DFT results

Calculations on rhodium orthovanadate (RhVO4) (P4_3) with HSE06 yield a volume of the conventional unit cell (24 atoms) of 249.4 Å³.
With PBE, we obtain for Sr2Rh3Ni6 (R-3c) a volume of the conventional unit cell (hexagonal axes) of 1092 Å³, a number of atoms in the cell of 66 and a volume per atom of 16.55 Å³.
With r2SCAN, we obtain for NbMn6Ga2Ge4 (P6/mmm) a volume of the conventional unit cell of 183.6 Å³ and a number of atoms in the cell of 13.
Calculations on ScNi2Zn (Immm) with r2SCAN+rVV10 yield a volume of the conventional unit cell of 105.7 Å³ and a number of formula units Z of 2.
Calculations on dilithium molybdate (Li2MoO4) (I-42d) with r2SCAN yield a volume of the conventional unit cell of 348.3 Å³, a number of formula units Z of 4 and a volume per atom of 12.44 Å³.
With r2SCAN, we obtain for Co6Al5Ge (Cmmm) a volume of the conventional unit cell of 274.6 Å³ and a number of formula units Z of 2.
Calculations on MgCdHg3S5 (R3m) with r2SCAN yield a volume of the conventional unit cell (hexagonal axes) of 756.4 Å³ and a number of formula units Z of 3.
Calculations on cobalt digermanide (CoGe2) (Pnnm) with r2SCAN yield a volume of the conventional unit cell of 89.78 Å³, a number of atoms in the cell of 6 and a volume per atom of 14.96 Å³.
With mBEEF, we obtain for InCu3 (P-6m2) a volume of the conventional unit cell (4 atoms) of 57.70 Å³.
With PET-OMAD-S (machine-learned potential), we obtain for HfPtPd2 (P4/mmm) a volume of the conventional unit cell of 62.24 Å³, a number of formula units Z of 1 and a volume per atom of 15.56 Å³.
With r2SCAN+rVV10, we obtain for BaCuP (I41md) a volume of the conventional unit cell of 273.7 Å³ and a number of atoms in the cell of 12.
Calculations on PaPt8 (I4/mmm) with r2SCAN yield a volume of the conventional unit cell (Z = 2) of 296.3 Å³ and a volume per atom of 16.46 Å³.
Calculations on Mg6CoO8 (Fm-3m) with r2SCAN+U yield a volume of the conventional unit cell of 579.6 Å³ and a number of atoms in the cell of 60.
With r2SCAN+rVV10, we obtain for PdTe2O6F2 (P-3) a volume of the conventional unit cell (11 atoms) of 151.8 Å³ and a volume per atom of 13.80 Å³.
Calculations on calcium thiocyanate (Ca(SCN)2) (C2/c) with r2SCAN+rVV10 yield a volume of the conventional unit cell (Z = 4) of 471.2 Å³ and a volume per atom of 16.83 Å³.
With r2SCAN, we obtain for InSn2 (I4/mmm) a volume of the conventional unit cell of 161.9 Å³ and a number of atoms in the cell of 6.